Simulation summary

InLiO6Sn2 in Pmm2, #25 | MACE-MPA-0+D3(BJ) (machine-learned potential) | conventional cell volume (10 atoms) 139.4 Å³
S4Se4TiV3 in P-6m2, #187 | PBE+D3(BJ) | conventional cell volume 220.1 Å³ | number of atoms in the cell 12
Au2Nb in Cmcm, #63 | r²SCAN | conventional cell volume (Z = 4) 208.3 Å³
Au4Cd3La in P4/mmm, #123 | PBEsol | conventional cell volume 181.2 Å³ | number of atoms in the cell 8
NbS4Sn in P-3m1, #164 | r²SCAN | conventional cell volume (Z = 1) 134.8 Å³ | volume per atom 22.46 Å³
As2MoS in P-1, #2 | r²SCAN | conventional cell volume 326.4 Å³ | number of formula units Z 4
double perovskite F6InNaRb2 | LDA | conventional cell volume 606.8 Å³ | number of formula units Z 4
AgHgGaTe3 in C2221 | HSE06+D3 | conventional cell volume 736.1 Å³ | number of atoms in the cell 24
BCrRu in Pmma, #51 | PBE | conventional cell volume (Z = 6) 187.9 Å³
BiSbTe3 in R3m, #160 | r2SCAN+D4 | conventional cell volume (hexagonal axes) 512.2 Å³ | number of formula units Z 3
ScTaIn2As2 in F222 | PBEsol | conventional cell volume 451.1 Å³ | number of formula units Z 4 | volume per atom 18.80 Å³
Ag2F18Hg2Pd in P-3, #147 | r²SCAN | conventional cell volume 328.2 Å³ | number of atoms in the cell 23 | volume per atom 14.27 Å³